Simulation summary

We ran r2SCAN meta-GGA on TaSr2P2 (space group No. 26) and found that its crystal density is 5.49 g cm⁻³, its energy relative to the most stable decomposition products is 113 meV/atom, its cohesive energy per atom is 4.69 eV/atom and its density of states at the Fermi level is 0.24 per eV per atom.

When NaBaRhH6 (space group F-43m) is calculated with HSE06 hybrid DFT, the theoretical smallest valence-to-conduction band separation at the same k-point is 4.37 eV.

We ran GLLB-SC on HgCd2STe2 (space group No. 8) and found that its hole effective mass (harmonic mean over directions) is 0.127 m₀.

When Bi2Ba3O (space group No. 55) is calculated with r2SCAN+rVV10, the Pugh's ratio B/G is 1.68, the longitudinal sound velocity is 2.95 km/s, the transverse sound velocity is 1.70 km/s, the average elastic wave velocity vm is 1.89 km/s, the θD is 172 K and the minimum lattice thermal conductivity κ_min is 0.33 W/(m K).

When In2AgSr2 (space group No. 38) is calculated with r2SCAN meta-GGA, the absorption cross section per unit volume of a small sphere in water from 400 to 700 nm is 27 μm²/μm³ and the absorption cross section per unit volume of a small sphere in water from 700 to 1350 nm is 7.6 μm²/μm³.

We ran DFT-LDA on Y3MgO (space group No. 221) (keeping the MgSc3O lattice) and found that its lowest zone-center optical phonon frequency (negative if imaginary) is 134.5 1/cm.

We ran r2SCAN meta-GGA on PtPb4 on BeTe(110) and found that its interfacial energy σ is 0.54 J m⁻².

We ran r2SCAN meta-GGA on dilute-limit Ni incorporation in Nb5Ge3 (space group No. 140) (remark: it replaces Ge; with a chemical potential of -1.01 eV for the replaced atom) and found that its solution energy referenced to the solute's elemental chemical potential is -0.61 eV.

We ran HSE06 hybrid DFT on Cr3MoNbC2 (space group No. 8) (-1% axial strain in the [001] direction) and found that its theoretical Eg is 0.00 eV.

When CrY6Si2S14 (space group No. 1) is calculated with r2SCAN meta-GGA, the u_rms(Si) along a at 298 K is 0.072 Å, the root mean square displacement (RMSD) of Si along the crystallographic b axis at 298 K is 0.083 Å, the rms thermal displacement of Si atoms parallel to c at 298 K is 0.084 Å, the u_rms(S) along a at 298 K is 0.090 Å, the root mean square displacement (RMSD) of S along the crystallographic b axis at 298 K is 0.087 Å and the rms thermal displacement of S atoms parallel to c at 298 K is 0.088 Å.

We ran r2SCAN+U on Mo2VCsO8 (space group No. 164) (remark: has imaginary modes; without LO-TO splitting) and found that its maximum zone-center phonon frequency (no LO-TO splitting) is 962 1/cm.

We ran CHGNet 0.3.0 (machine-learned potential) on Cd2SSe (space group No. 141) ((001) biaxial strain, ε = -0.75%) and found that its ΔE vs. the undeformed cell is 0.272 meV/atom and its average of the two in-plane principal stresses (tension taken as positive) is -0.175 GPa.